Crystal, Symmetry, Theory, Result
MgV2O2F8, C2/m, LDA+U, unit cell volume (Z = 2) 336.9 Å³
CoFe3, P4/mmm, DFT (PBEsol), cell volume V (Z = 1) 43.98 Å³
In2TeSe, P3m1, PET-OMAD-S+D3(BJ) (machine-learned potential), conventional cell volume 239.4 Å³; number of formula units Z 2
Zn5S3SeTe, Imm2, PET-MAD-S 1.6+D3(BJ) (machine-learned potential), unit cell volume 429.9 Å³; number of atoms in the cell 20
In3Ga2AlAs6, P3m1, DFT (PBEsol), cell volume (12 atoms) 305.1 Å³
HfGeO4, I4_1/a, MACE-MPA-0 (machine-learned potential), unit cell volume 253.2 Å³; number of atoms in the cell 24
CaNiRhP2, I4/mmm, r2SCAN meta-GGA, unit cell volume 300.8 Å³; number of atoms in the cell 20
Ta2W3C2N3, Pm, DFT-LDA, unit-cell volume 102.1 Å³; number of formula units Z 1
AgAl11O17, Cmcm, r2SCAN meta-GGA, cell volume V (116 atoms) 1225 Å³
CaNiO3, P6_322, r2SCAN meta-GGA, volume of the unit cell (10 atoms) 121.9 Å³
ScW5, Cmmm, HSE06 hybrid DFT, unit cell volume 195.9 Å³; number of formula units Z 2
L12 VRh3, -, SevenNet-l3i5 (machine-learned potential), volume of the unit cell 55.58 Å³; number of formula units Z 1
BiTaSe4, P-1, r²SCAN+rVV10, cell volume (12 atoms) 323.0 Å³
HfZrNi2, Amm2, DFT (PBEsol), cell volume V 127.4 Å³; number of formula units Z 2
LiTiPt2, Fm-3m, MACE-MPA-0 (machine-learned potential), cell volume V (16 atoms) 233.1 Å³; volume per atom 14.57 Å³
La2CoPtO6, P2_1/c, r²SCAN+U, volume of the unit cell (Z = 2) 252.6 Å³; volume per atom 12.63 Å³
Mg5Ge3H, I4/mcm, PBE+D3(BJ), volume of the unit cell (36 atoms) 644.3 Å³
NiGe, P2_13, DFT-LDA, unit cell volume 98.45 Å³; number of formula units Z 4
La4Pb3SiO4, I4mm, r2SCAN meta-GGA, unit cell volume 562.0 Å³; number of atoms in the cell 24; volume per atom 23.42 Å³
WCrCo2B2, Pmn2_1, DFT (PBEsol), volume of the unit cell (Z = 2) 112.9 Å³
Y4NiAs, P2_1/m, r2SCAN meta-GGA, conventional cell volume (12 atoms) 294.7 Å³
Nb2MoO7, C2/c, r²SCAN+rVV10, cell volume V (Z = 4) 468.8 Å³; volume per atom 11.72 Å³
BaMnPd2, P4/mmm, SevenNet-l3i5 (machine-learned potential), volume of the conventional unit cell 87.13 Å³; number of atoms in the cell 4
Cd3Hg2Se4Te, Imm2, PBE0-1/3, conventional cell volume 600.1 Å³; number of formula units Z 2